Simulation summary

When Ti6AuSb in Pm-3, No. 200 is calculated with r²SCAN, the energy above hull (E_hull) is 1 meV/atom, the E_coh is 4.67 eV atom⁻¹, the total DOS at the Fermi energy is 0.71 per eV per atom, the bare electronic specific heat coefficient γ is 13.28 mJ/(mol K²), the calculated density is 7.40 g/cm^3 and the E_form (SOC) is -0.431 eV atom⁻¹.
We ran PBEsol+DMFT on W3Co in Pm-3n, No. 223 and found that its Sommerfeld coefficient is 14.564 mJ/(mol K²).
We ran r2SCAN+rVV10 on CsMnS3 in P-1, No. 2 and found that its energy above hull (E_hull) is 61 meV/atom, its E_coh is 3.63 eV atom⁻¹, its total DOS at the Fermi energy is 0.30 per eV per atom, its bare electronic specific heat coefficient γ is 3.50 mJ/(mol K²) and its calculated density is 3.48 g/cm^3.
When Ni6CuZn3 in P21/m is calculated with r²SCAN, the energy above hull (E_hull) is 42 meV/atom, the E_coh is 3.73 eV atom⁻¹, the total DOS at the Fermi energy is 0.63 per eV per atom, the bare electronic specific heat coefficient γ is 14.8 mJ/(mol K²) and the calculated density is 9.05 g/cm^3.
When La3Ru3Ga in Cmcm, No. 63 is calculated with r²SCAN, the energy above hull (E_hull) is 70 meV/atom, the E_coh is 5.13 eV atom⁻¹, the total DOS at the Fermi energy is 0.60 per eV per atom, the bare electronic specific heat coefficient γ is 9.94 mJ/(mol K²) and the calculated density is 8.37 g/cm^3.
We ran r²SCAN on Y2Ga3Al in Fmmm, No. 69 and found that its energy above hull (E_hull) is 14 meV/atom, its E_coh is 4.10 eV atom⁻¹, its total DOS at the Fermi energy is 0.39 per eV per atom, its bare electronic specific heat coefficient γ is 5.52 mJ/(mol K²) and its calculated density is 5.42 g/cm^3.
When V2MoGe6 in C222, No. 21 is calculated with PBEsol+DMFT, the Sommerfeld coefficient is 13.806 mJ/(mol K²).
When amorphous In38Sn34W18Si10 oxide is calculated with r2SCAN+rVV10 (remark: a learned potential made the glass), the vibrational entropy (300 K) is 2.45 k_B per atom and the zero-point vibrational energy is 71.4 meV/atom.
We ran r2SCAN+rVV10 on FeTaNb2Se10 in Pm, No. 6 and found that its energy above hull (E_hull) is 15 meV/atom, its E_coh is 4.57 eV atom⁻¹, its total DOS at the Fermi energy is 0.29 per eV per atom, its bare electronic specific heat coefficient γ is 9.5 mJ/(mol K²), its calculated density is 6.51 g/cm^3 and its E_form (SOC) is -0.719 eV atom⁻¹.
We ran a learned potential, quasi-harmonic to first order, at constant pressure, without any electrons' part, on a structure that the potential relaxed and DFT didn't on rock-salt TiC in Fm-3m and found that its C_p at room temperature (MLIP) is 33.8 J/(mol K). Experiment gives TiC (Fm-3m) a heat capacity of 33.64 J/(mol K) (298 K).
We ran r²SCAN on VAl in P2_1/m, No. 11 and found that its energy above hull (E_hull) is 0.0 meV/atom, its E_coh is 4.48 eV atom⁻¹, its total DOS at the Fermi energy is 0.05 per eV per atom, its bare electronic specific heat coefficient γ is 0.22 mJ/(mol K²) and its calculated density is 4.41 g/cm^3.
We ran PBEsol+DMFT on LaPd2Pt2Ag in Imm2, No. 44 (at the lattice parameters of SrPd2Pt2Ag) and found that its Sommerfeld coefficient is 13.758 mJ/(mol K²).
When BaMgZnGa2 in I-4m2 is calculated with r²SCAN, the energy above hull (E_hull) is 31 meV/atom, the E_coh is 2.55 eV atom⁻¹, the total DOS at the Fermi energy is 0.39 per eV per atom, the bare electronic specific heat coefficient γ is 4.65 mJ/(mol K²) and the calculated density is 5.14 g/cm^3.
When the (0001) surface of Ir4Ni in R-3m, No. 166 (10.7-Å-thick slab) is calculated with PBEsol+DMFT, the Sommerfeld coefficient is 18.140 mJ/(mol K²).
When Ca8PtZn2 in Cm, No. 8 is calculated with r²SCAN, the energy above hull (E_hull) is 74 meV/atom, the E_coh is 2.55 eV atom⁻¹, the total DOS at the Fermi energy is 0.76 per eV per atom, the bare electronic specific heat coefficient γ is 19.7 mJ/(mol K²), the calculated density is 2.97 g/cm^3 and the E_form (SOC) is -0.247 eV atom⁻¹.
When HgCdTe2 in Cm, No. 8 is calculated with r2SCAN+rVV10, the heat capacity at constant volume (50 K) is 57.6 J/(mol K), the heat capacity at constant volume (100 K) is 84.0 J/(mol K), the heat capacity at constant volume (200 K) is 95.2 J/(mol K), the heat capacity at constant volume (298 K) is 97.6 J/(mol K), the heat capacity at constant volume (600 K) is 99.2 J/(mol K) and the heat capacity at constant volume (1000 K) is 99.6 J/(mol K).